{"compound": "Al4PAs3", "space_group": "Amm2, orthorhombic", "method": "LDA", "cell volume V [Å³]": 347.5, "number of formula units Z": 2}
{"compound": "Y6Al3O", "space_group": "Cmc2_1, orthorhombic", "method": "r2SCAN", "volume of the conventional unit cell [Å³]": 1025, "number of atoms in the cell": 40}
{"compound": "Ga2(CN2)3", "space_group": "R-3c, rhombohedral", "method": "HSE06", "unit-cell volume (hexagonal axes) [Å³]": 759.7, "number of formula units Z": 6}
{"compound": "CaC2", "space_group": "I4/mmm", "method": "B3LYP", "conventional cell volume [Å³]": 99.00, "number of formula units Z": 2}
{"compound": "AuAg2In", "space_group": "P-6m2", "method": "PBEsol", "volume of the unit cell [Å³]": 72.49, "number of formula units Z": 1}
{"compound": "CuMgCrTe3", "space_group": "Pmmm, orthorhombic", "method": "r2SCAN+rVV10", "volume of the unit cell [Å³]": 155.0, "number of formula units Z": 1, "volume per atom [Å³]": 25.83}
{"compound": "AgSbO2", "space_group": "R-3m", "method": "PBEsol", "conventional cell volume (hexagonal axes, 12 atoms) [Å³]": 182.7}
{"compound": "Ca2VO4", "space_group": "Pnma, orthorhombic", "method": "r2SCAN+U", "volume of the conventional unit cell [Å³]": 406.3, "number of atoms in the cell": 28}
{"compound": "Ta2IrS6", "space_group": "C2/m, monoclinic", "method": "r2SCAN+rVV10", "cell volume V (Z = 2) [Å³]": 353.2, "volume per atom [Å³]": 19.62}
{"compound": "spinel ZnCr2S4", "space_group": "Fd-3m", "method": "r2SCAN", "volume of the unit cell [Å³]": 1001, "number of formula units Z": 8}
{"compound": "Mn3Cr4CmO12", "space_group": "Im-3, cubic", "method": "r2SCAN+U", "volume of the unit cell (40 atoms) [Å³]": 405.2, "volume per atom [Å³]": 10.13}
{"compound": "Ba2CdSnO5", "space_group": "Ima2, orthorhombic", "method": "r2SCAN", "conventional cell volume [Å³]": 597.6, "number of formula units Z": 4}
{"compound": "Y4Te3S4", "space_group": "C2/m, monoclinic", "method": "MACE-MPA-0 (machine-learned potential)", "unit-cell volume (Z = 2) [Å³]": 615.5, "volume per atom [Å³]": 27.98}
{"compound": "Sn7C", "space_group": "Pm, monoclinic", "method": "LDA", "cell volume [Å³]": 221.5, "number of atoms in the cell": 8}
{"compound": "WTi2S2Se4", "space_group": "P3m1, trigonal", "method": "PET-OMat-S+D3(BJ) (machine-learned potential)", "cell volume V [Å³]": 183.1, "number of formula units Z": 1}
{"compound": "RbAgGa2Br8", "space_group": "P-3, trigonal", "method": "r2SCAN+rVV10", "cell volume [Å³]": 371.8, "number of atoms in the cell": 12, "volume per atom [Å³]": 30.98}